Calculated properties

formula, symmetry, method, unit cell volume (Z = 1) [Å³], volume per atom [Å³]
tetragonal YCu6Sb, P4/mmm, optPBE-vdW, 129.0, 16.13